{"formula": "Sr4Mg3Al", "sg": "P4/mmm", "xc": "GGA-PBEsol", "unit cell volume [Å³]": 268.9, "number of formula units Z": 1}
{"formula": "C10H16Br2N2Ni", "sg": "P-1", "xc": "r2SCAN+rVV10", "unit cell volume (62 atoms) [Å³]": 627.4}
{"formula": "Fe5CrO8", "sg": "C2/m", "xc": "r2SCAN+U", "unit cell volume [Å³]": 298.2, "number of formula units Z": 2}
{"formula": "AlGaSb2", "sg": "P-4m2", "xc": "GGA-PBE", "unit cell volume (4 atoms) [Å³]": 120.6}
{"formula": "CsZr8W60Bi8", "sg": "Cmmm", "xc": "r2SCAN+rVV10", "unit cell volume [Å³]": 2909, "number of formula units Z": 2}
{"formula": "Ti3VN2", "sg": "Imma", "xc": "PET-OMAD-S (machine-learned potential)", "unit cell volume (24 atoms) [Å³]": 278.3}
{"formula": "La2RhPt", "sg": "Amm2", "xc": "r²SCAN", "unit cell volume (Z = 2) [Å³]": 195.4, "volume per atom [Å³]": 24.42}
{"formula": "AuNi2Zn", "sg": "I-4m2", "xc": "r2SCAN+rVV10", "unit cell volume [Å³]": 101.1, "number of formula units Z": 2, "volume per atom [Å³]": 12.64}
{"formula": "Ni3AuIn5Sn3", "sg": "Cm", "xc": "SevenNet-0 (machine-learned potential)", "unit cell volume (Z = 2) [Å³]": 512.6}
{"formula": "Zr2MgN", "sg": "Cmcm", "xc": "GGA-PBEsol", "unit cell volume [Å³]": 274.2, "number of formula units Z": 4, "volume per atom [Å³]": 17.14}
{"formula": "Zn7S2Se2Te3", "sg": "R3m", "xc": "r²SCAN", "unit cell volume (hexagonal axes, 42 atoms) [Å³]": 1018}
{"formula": "Nb2AsP", "sg": "Pc", "xc": "GGA-PBEsol", "unit cell volume (8 atoms) [Å³]": 130.8}
{"formula": "Mg2CrGa3", "sg": "Cmcm", "xc": "r²SCAN", "unit cell volume [Å³]": 412.8, "number of formula units Z": 4, "volume per atom [Å³]": 17.20}
{"formula": "Li2SrTiO4", "sg": "P3_121", "xc": "r²SCAN", "unit cell volume [Å³]": 295.0, "number of atoms in the cell": 24, "volume per atom [Å³]": 12.29}
{"formula": "RuCoIr6", "sg": "P4/mmm", "xc": "MACE-MPA-0 (machine-learned potential)", "unit cell volume (Z = 1) [Å³]": 112.1}
{"formula": "hexagonal Na3P", "sg": "P63/mmc", "xc": "GGA-PBEsol", "unit cell volume [Å³]": 183.1, "number of atoms in the cell": 8}
{"formula": "Bi4Sb2Se9", "sg": "C2/m", "xc": "r2SCAN+D3(BJ)", "unit cell volume (30 atoms) [Å³]": 868.1}
{"formula": "indium suboxide", "sg": "Pn-3m", "xc": "PBE+D3(BJ)", "unit cell volume [Å³]": 129.4, "number of formula units Z": 2}
{"formula": "VWIn", "sg": "P3m1", "xc": "rev-vdW-DF2", "unit cell volume (3 atoms) [Å³]": 49.15}
{"formula": "VWSe2Te2", "sg": "P-6m2", "xc": "r2SCAN+rVV10", "unit cell volume (Z = 1) [Å³]": 138.5}
{"formula": "Si3GeSn2", "sg": "Imm2", "xc": "GFN1-xTB (tight binding)", "unit cell volume [Å³]": 305.7, "number of formula units Z": 2}
{"formula": "InGaAlAs3", "sg": "P3m1", "xc": "MACE-MPA-0 (machine-learned potential)", "unit cell volume (12 atoms) [Å³]": 307.0}
{"formula": "Ti3AuIn2", "sg": "P4/mmm", "xc": "r²SCAN", "unit cell volume (6 atoms) [Å³]": 109.4}
{"formula": "Al4Sb2Te2Se", "sg": "Cc", "xc": "r2SCAN+rVV10", "unit cell volume (36 atoms) [Å³]": 1067, "volume per atom [Å³]": 29.65}
{"formula": "K2Ta3Se6", "sg": "P-62m", "xc": "r²SCAN", "unit cell volume (11 atoms) [Å³]": 267.0}
{"formula": "Na2VO(SO4)2", "sg": "P2_12_12_1", "xc": "r2SCAN+U", "unit cell volume [Å³]": 716.8, "number of formula units Z": 4, "volume per atom [Å³]": 12.80}
{"formula": "GaAlTe2", "sg": "P-6m2", "xc": "rev-vdW-DF2", "unit cell volume (8 atoms) [Å³]": 248.2}
{"formula": "TaNiAl2", "sg": "I4/mmm", "xc": "GGA-PBE", "unit cell volume (8 atoms) [Å³]": 119.0, "volume per atom [Å³]": 14.87}
{"formula": "Ni6GaAl", "sg": "P4/mmm", "xc": "GGA-PBEsol", "unit cell volume [Å³]": 87.52, "number of atoms in the cell": 8, "volume per atom [Å³]": 10.94}
{"formula": "C2N2", "sg": "Pa-3", "xc": "r2SCAN+rVV10", "unit cell volume (Z = 4) [Å³]": 267.4}
{"formula": "rubidium carbonate", "sg": "P2_1/c", "xc": "r²SCAN", "unit cell volume (Z = 4) [Å³]": 432.2}
{"formula": "SrZn5", "sg": "P6/mmm", "xc": "r²SCAN", "unit cell volume (Z = 1) [Å³]": 109.1, "volume per atom [Å³]": 18.18}